DFT results

crystal & symmetry & functional & bulk modulus [GPa] \\
\hline
Mg2Ru2P & P4/mbm, no. 127 & r²SCAN & 143 \\
Mg2GaAsN4 & Pmn21, no. 31 & r²SCAN & 156 \\